Simulation summary

SrNiAs (space group I41md) by r2SCAN meta-GGA -> formation energy relative to the convex hull 42 meV atom⁻¹, cohesive energy per atom 3.95 eV per atom, D(EF) 0.59 per eV per atom, bare Sommerfeld coefficient 4.14 mJ/(mol K²), density 5.80 g/cm³
Rh2NiCu4 (space group I4/mmm) by PBEsol+DMFT -> Sommerfeld constant 31.150 mJ/(mol K²)
TaLaAlOx glass (Ta:La:Al = 79:14:7) by r2SCAN+rVV10 (remark: a learned potential made the glass) -> vibrational entropy at 300 K 2.50 k_B per atom, E_ZPE 70.8 meV atom⁻¹
Ba2 Cu2 F12 Ni1 (space group P-1) by r2SCAN+U -> constant-volume heat capacity (Cv, 50 K) 75 J/(mol K), constant-volume heat capacity (Cv, 100 K) 184 J/(mol K), constant-volume heat capacity (Cv, 200 K) 311 J/(mol K), constant-volume heat capacity (Cv, 298 K) 364 J/(mol K), constant-volume heat capacity (Cv, 600 K) 406 J/(mol K), constant-volume heat capacity (Cv, 1000 K) 418 J/(mol K)
NdIrSi (space group P213) by r2SCAN meta-GGA (remark: 4f levels left out) -> formation energy relative to the convex hull 0.0 meV atom⁻¹, D(EF) 0.26 per eV per atom, bare Sommerfeld coefficient 1.86 mJ/(mol K²), density 9.54 g/cm³, E_form (SOC) -1.060 eV per atom
Ga–Ge–Se glass (5 at.% Ga, 25 at.% Ge and 70 at.% Se) by r2SCAN+rVV10 (remark: a learned potential made the glass) -> vibrational entropy at 300 K 4.82 k_B per atom, E_ZPE 28.3 meV atom⁻¹
MgMnNi4Ge2 (space group Fd-3m) by r2SCAN, quasi-harmonic to first order, at constant pressure, with the electrons' part, if any -> heat capacity at constant pressure at 300 K (r2SCAN) 196.0 J/(mol K)
Ba3 Cu2 In9 (space group Immm) by r2SCAN meta-GGA -> formation energy relative to the convex hull 107 meV atom⁻¹, cohesive energy per atom 2.91 eV per atom, D(EF) 0.39 per eV per atom, bare Sommerfeld coefficient 12.9 mJ/(mol K²), density 6.79 g/cm³